Computed values

- BiHgAs [P3m1]: r2SCAN+rVV10 volume of the conventional unit cell 82.17 Å³, number of formula units Z 1
- PdLa [Cmcm]: PET-OMat-S (machine-learned potential) volume of the conventional unit cell 206.9 Å³, number of atoms in the cell 8
- WMo2 [P-3m1]: r2SCAN meta-GGA volume of the conventional unit cell 47.21 Å³, number of formula units Z 1, volume per atom 15.74 Å³
- RuBiFe2O6 [R3]: PET-OMat-S (machine-learned potential) volume of the conventional unit cell (hexagonal axes) 359.0 Å³, number of formula units Z 3
- TiN [P6̄2m]: GFN1-xTB (tight binding) volume of the conventional unit cell (Z = 3) 58.75 Å³
- GaAlS3 [Pmn21]: MACE-MPA-0+D3(BJ) (machine-learned potential) volume of the conventional unit cell (Z = 2) 225.8 Å³
- RuGaO₃ [P3̄m1]: r2SCAN meta-GGA volume of the conventional unit cell (10 atoms) 106.1 Å³
- AuTl₂K₃O₂Te [P4̄m2]: SevenNet-0 (machine-learned potential) volume of the conventional unit cell (9 atoms) 267.2 Å³
- Bi₂Sc₆SbSe₃ [C2/m]: DFT-LDA volume of the conventional unit cell (24 atoms) 524.4 Å³
- MoTi [Pm3̄m]: EAM (force field) volume of the conventional unit cell 32.75 Å³, number of atoms in the cell 2
- Zn₆AgCuMg [Cm]: DFT (PBEsol) volume of the conventional unit cell (Z = 2) 258.9 Å³
- AuY₄AsSe₂ [Cmmm]: r2SCAN meta-GGA volume of the conventional unit cell (Z = 2) 392.9 Å³, volume per atom 24.56 Å³
- VNaCs₂ClF₅ [I4mm]: HSE06 hybrid DFT volume of the conventional unit cell (20 atoms) 392.6 Å³, volume per atom 19.63 Å³
- CrCo7 [P-6m2]: MEAM (force field) volume of the conventional unit cell (8 atoms) 88.54 Å³
- Cs4PtCN2 [C2/m]: r2SCAN meta-GGA volume of the conventional unit cell 572.6 Å³, number of atoms in the cell 16
- La3Rh2Pd2Sn4 [Immm]: r2SCAN meta-GGA volume of the conventional unit cell (22 atoms) 531.5 Å³, volume per atom 24.16 Å³
- Hg₂MgS₃ [I4̄m2]: PET-OMAD-S (machine-learned potential) volume of the conventional unit cell (12 atoms) 291.6 Å³
- V₃WSeTe₇ [Pm]: optB88-vdW volume of the conventional unit cell (Z = 1) 307.2 Å³
- CoRuP [Pnma]: DFT-LDA volume of the conventional unit cell 132.5 Å³, number of formula units Z 4
- NiAsO₄·H₂O [C2/c]: r2SCAN+U volume of the conventional unit cell 356.0 Å³, number of formula units Z 4
- SiSn [Imm2]: DFT (PBE) volume of the conventional unit cell 554.7 Å³, number of formula units Z 10
- ZrGe2C3 [Imm2]: PET-OMat-S (machine-learned potential) volume of the conventional unit cell 164.2 Å³, number of formula units Z 2
- Xe [Fm3̄m]: HSE06+D3 (remark: doubtful: two programs disagree under rVV10) volume of the conventional unit cell 287.9 Å³, number of atoms in the cell 4
- M'-YTaO4 [P2/c]: DFT-LDA volume of the conventional unit cell 141.6 Å³, number of formula units Z 2, volume per atom 11.80 Å³
- ZrBaTe₃ [P6₃/mmc]: PET-OMat-S (machine-learned potential) volume of the conventional unit cell (Z = 2) 351.0 Å³
- C₂H₆AlBr₃Te [Pbcm]: r2SCAN+rVV10 volume of the conventional unit cell (52 atoms) 916.8 Å³
- MgCa₂O₂I₂ [C2/m]: PBEsol+D3(BJ) volume of the conventional unit cell 293.0 Å³, number of formula units Z 2
- Sn₂GeSiO₈ [P1]: r2SCAN meta-GGA volume of the conventional unit cell (24 atoms) 245.6 Å³
- LaPo [Fm3̄m]: HSEsol volume of the conventional unit cell 280.3 Å³, number of atoms in the cell 8
- SnIn₃Cu₂ [Amm2]: DFT (PBEsol) volume of the conventional unit cell (Z = 2) 243.6 Å³
- Sn₂Ni₃Sb₂ [Cm]: PET-OMat-S (machine-learned potential) volume of the conventional unit cell (Z = 2) 258.5 Å³, volume per atom 18.47 Å³
- Cu₂BaTe₂ [Pnma]: PET-OMAD-S (machine-learned potential) volume of the conventional unit cell (Z = 4) 499.4 Å³